Pb$_2$Te$_7$O$_{16}$ (P3) by HSE06 -> unit cell volume (25 atoms) 510.2 Å³
MoGeSi (C2/c) by r2SCAN -> unit cell volume (Z = 4) 170.7 Å³
SnZn5SeTe5 (Cm) by PET-OMAD-S (machine-learned potential) -> unit cell volume 670.5 Å³, number of atoms in the cell 24
Ti$_2$BiKO$_6$ (R3) by LDA+U -> unit cell volume (hexagonal axes, 30 atoms) 358.6 Å³
Pt2HgSn4 (R-3m) by PET-OMAD-S (machine-learned potential) -> unit cell volume (hexagonal axes, Z = 3) 478.0 Å³
CdK$_2$GeO$_4$ (I$\bar{4}$) by r2SCAN -> unit cell volume (16 atoms) 265.1 Å³
Sc2BeZn3 (R-3m) by r2SCAN -> unit cell volume (hexagonal axes) 281.2 Å³, number of atoms in the cell 18
Zn$_2$RuZr$_3$ (P4/mmm) by r²SCAN+SOC -> unit cell volume 107.9 Å³, number of atoms in the cell 6
cubic HfO$_2$ by PBEsol -> unit cell volume (12 atoms) 126.5 Å³
VSb4 (C2/c) by PBEsol -> unit cell volume (Z = 4) 515.0 Å³, volume per atom 25.75 Å³
BaS$_3$ (P$\bar{4}$2$_1$m) by HISS -> unit cell volume (8 atoms) 198.6 Å³
NiZrSi$_4$ (R$\bar{3}$m) by PBEsol -> unit cell volume (hexagonal axes, Z = 3) 277.7 Å³
Ta3O7F (Cmmm) by r2SCAN -> unit cell volume 265.2 Å³, number of atoms in the cell 22
ordered Hf$_{0.25}$Ti$_{0.75}$O$_2$ (I$\bar{4}$2m) by PBE+U -> unit cell volume (24 atoms) 253.4 Å³
Eu2Rh2Al8SiGe3 (I4mm) by MACE-MPA-0 (machine-learned potential) -> unit cell volume 596.6 Å³, number of formula units Z 2, volume per atom 18.64 Å³
Zn4InPbSi2As8 (Amm2) by r2SCAN -> unit cell volume (Z = 2) 752.0 Å³, volume per atom 23.50 Å³
Tl$_2$SrO$_2$ (R$\bar{3}$m) by r²SCAN+D3(BJ) -> unit cell volume (hexagonal axes) 310.1 Å³, number of atoms in the cell 15
AuIn2Pd2Sb (R-3m) by PBEsol -> unit cell volume (hexagonal axes, Z = 3) 359.1 Å³, volume per atom 19.95 Å³
LuY(BO3)2 (P21) by PBE -> unit cell volume 236.0 Å³, number of atoms in the cell 20
GaAl3N4 (R3m) by r2SCAN -> unit cell volume (hexagonal axes, 24 atoms) 256.0 Å³
CdCs$_2$Ge$_3$S$_8$ (P2$_1$2$_1$2$_1$) by r²SCAN0 -> unit cell volume 1673 Å³, number of atoms in the cell 56
Os$_3$Mn$_2$Si (Cmcm) by r2SCAN -> unit cell volume 314.2 Å³, number of atoms in the cell 24
Li6NAs (P-6m2) by PBEsol -> unit cell volume 97.95 Å³, number of atoms in the cell 8, volume per atom 12.24 Å³
CaNiP2 (I-4m2) by r2SCAN -> unit cell volume 135.8 Å³, number of formula units Z 2
SrAgO2 (Cmcm) by r²SCAN+rVV10 -> unit cell volume 249.8 Å³, number of atoms in the cell 16
PdPtCoV (I$\bar{4}$m2) by PBEsol (remark: doubtful) -> unit cell volume 104.8 Å³, number of atoms in the cell 8
Na3As-type Li$_3$P by r²SCAN+rVV10 -> unit cell volume 116.3 Å³, number of atoms in the cell 8
Mg$_2$SiGeO$_6$ (Cm) by PBE -> unit cell volume 199.2 Å³, number of formula units Z 2
Sc$_2$S$_3$ (P2$_1$/m) by r²SCAN+rVV10 -> unit cell volume 1480 Å³, number of atoms in the cell 70
IrFe$_4$Hf$_5$ (P4/mmm) by r2SCAN -> unit cell volume 158.9 Å³, number of atoms in the cell 10
Bi$_3$GeS$_6$ (R$\bar{3}$) by r²SCAN+rVV10 -> unit cell volume (hexagonal axes) 1534 Å³, number of formula units Z 6
Li4SnS4 (I-42m) by r²SCAN+rVV10 -> unit cell volume (18 atoms) 378.4 Å³